At the r²SCAN+rVV10 level, La$_3$Bi$_2$Te [Immm] shows a reflectivity for light of wavelength 450 nm of 36 %, a reflectivity for light of wavelength 550 nm of 36 %, a reflectivity for light of wavelength 633 nm of 35 % and a reflectivity for light of wavelength 650 nm of 35 %.
According to r²SCAN+rVV10, KAmS$_2$ [R$\bar{3}$m] has a reflectivity for light of wavelength 450 nm of 18 %, a reflectivity for light of wavelength 550 nm of 23 %, a reflectivity for light of wavelength 633 nm of 20 % and a reflectivity for light of wavelength 650 nm of 20 %.
At the DFT (r2SCAN) level, VFe$_3$Ni$_4$ [I4/mmm] shows a reflectivity for light of wavelength 450 nm of 62 %, a reflectivity for light of wavelength 550 nm of 66 %, a reflectivity for light of wavelength 633 nm of 69 % and a reflectivity for light of wavelength 650 nm of 68 %.
According to DFT (r2SCAN), BaSr$_2$Au$_2$ [P4/mbm] has a reflectivity for light of wavelength 450 nm of 41 %, a reflectivity for light of wavelength 550 nm of 58 %, a reflectivity for light of wavelength 633 nm of 62 % and a reflectivity for light of wavelength 650 nm of 63 %.
At the DFT (r2SCAN) level, La$_2$Ag$_4$In$_5$ [Immm] shows a reflectivity for light of wavelength 450 nm of 53 %, a reflectivity for light of wavelength 550 nm of 63 %, a reflectivity for light of wavelength 633 nm of 64 % and a reflectivity for light of wavelength 650 nm of 63 %.
According to DFT (r2SCAN), Ni$_3$Pd$_3$Sn$_2$ [Pmmm] has a reflectivity for light of wavelength 450 nm of 59 %, a reflectivity for light of wavelength 550 nm of 67 %, a reflectivity for light of wavelength 633 nm of 68 % and a reflectivity for light of wavelength 650 nm of 68 %.
According to DFT (r2SCAN), Ba$_3$Mg$_2$Au$_4$Ga$_2$ [P$\bar{3}$m1] has a reflectivity for light of wavelength 450 nm of 69 %, a reflectivity for light of wavelength 550 nm of 66 %, a reflectivity for light of wavelength 633 nm of 62 % and a reflectivity for light of wavelength 650 nm of 62 %.
At the DFT (r2SCAN) level, HfGe [Fm-3m] shows a reflectivity for light of wavelength 450 nm of 47 %, a reflectivity for light of wavelength 550 nm of 47 %, a reflectivity for light of wavelength 633 nm of 49 % and a reflectivity for light of wavelength 650 nm of 49 %.
At the DFT (r2SCAN) level, ordered Zr$_2$In$_{0.5}$Al$_{0.5}$C [P$\bar{6}$m2] shows a reflectivity for light of wavelength 450 nm of 46 %, a reflectivity for light of wavelength 550 nm of 45 %, a reflectivity for light of wavelength 633 nm of 49 % and a reflectivity for light of wavelength 650 nm of 50 %.
At the DFT (r2SCAN) level, Hf$_2$PdSi$_2$ [Immm] shows a reflectivity for light of wavelength 450 nm of 43 %, a reflectivity for light of wavelength 550 nm of 45 %, a reflectivity for light of wavelength 633 nm of 49 % and a reflectivity for light of wavelength 650 nm of 50 %.
At the DFT (r2SCAN) level, Ir2AlB2 [I4/mmm] shows a reflectivity for light of wavelength 450 nm of 39 %, a reflectivity for light of wavelength 550 nm of 30 %, a reflectivity for light of wavelength 633 nm of 33 % and a reflectivity for light of wavelength 650 nm of 35 %.
According to DFT (r2SCAN), La$_2$Ir [Pnma] has a reflectivity for light of wavelength 450 nm of 37 %, a reflectivity for light of wavelength 550 nm of 39 %, a reflectivity for light of wavelength 633 nm of 55 % and a reflectivity for light of wavelength 650 nm of 56 %.
According to DFT (r2SCAN), NaPt$_2$Ga$_2$ [P4/mbm] has a reflectivity for light of wavelength 450 nm of 44 %, a reflectivity for light of wavelength 550 nm of 54 %, a reflectivity for light of wavelength 633 nm of 57 % and a reflectivity for light of wavelength 650 nm of 57 %.
At the DFT (r2SCAN) level, LaCuGe$_3$ [P2/m] shows a reflectivity for light of wavelength 450 nm of 55 %, a reflectivity for light of wavelength 550 nm of 55 %, a reflectivity for light of wavelength 633 nm of 57 % and a reflectivity for light of wavelength 650 nm of 58 %.
According to DFT (r2SCAN), Pu$_3$Pd$_4$ [R$\bar{3}$] has a reflectivity for light of wavelength 450 nm of 46 %, a reflectivity for light of wavelength 550 nm of 51 %, a reflectivity for light of wavelength 633 nm of 56 % and a reflectivity for light of wavelength 650 nm of 56 %.
At the DFT (r2SCAN) level, Cu2Zn6Al [C2/m] shows a reflectivity for light of wavelength 450 nm of 79 %, a reflectivity for light of wavelength 550 nm of 83 %, a reflectivity for light of wavelength 633 nm of 83 % and a reflectivity for light of wavelength 650 nm of 83 %.